First-principles data

- Sr2FeNbO6 (space group P4/mmm): MACE-MPA-0 (machine-learned potential) volume of the unit cell 132.2 Å³, number of formula units Z 1